Simulation summary

We ran r2SCAN+U on ZnW2O6 [Pmn2_1, orthorhombic] and found that its unit-cell volume is 208.8 Å³ and its number of atoms in the cell is 18.
When PdFePt3Ni3 [P-4m2, tetragonal] is calculated with PET-OMat-S (machine-learned potential), the unit cell volume is 107.4 Å³, the number of formula units Z is 1 and the volume per atom is 13.42 Å³.
When NiSc2N2 [I4/mmm, tetragonal] is calculated with r2SCAN, the unit-cell volume (Z = 2) is 117.1 Å³.
We ran r2SCAN on LaNiAuSi2 [I-4m2, tetragonal] and found that its volume of the conventional unit cell (10 atoms) is 179.0 Å³.
We ran PBEsol on Li4NbAg3O8 [C2/m] and found that its unit-cell volume (32 atoms) is 342.3 Å³.
We ran PBEsol on PbZn4Se3Te2 [R3m] and found that its unit cell volume (hexagonal axes) is 807.1 Å³ and its number of atoms in the cell is 30.
When Na2Fe2Br7 [P1, triclinic] is calculated with r2SCAN+U+rVV10, the conventional cell volume (22 atoms) is 666.8 Å³ and the volume per atom is 30.31 Å³.
We ran PET-OMat-S (machine-learned potential) on Cd4SeS3 [P-43m] and found that its cell volume is 216.4 Å³ and its number of formula units Z is 1.